Computed values

1. CaPd6Sn6 (Immm, no. 71): r²SCAN DOS(E_F) 0.43 per eV per atom